Simulation summary

crystal & symmetry & system & functional & remark & magnetic moment per atom [μB/atom] \\
\hline
Ni$_{6}$Pt$_{2}$Sb & P$\bar{1}$ & - & r²SCAN & - & 0.38 \\
PdFeOTe & P4/nmm & at p = 3 GPa & r²SCAN & doubtful: this method may have relaxed the cell to another structure than the given one & 1.07 \\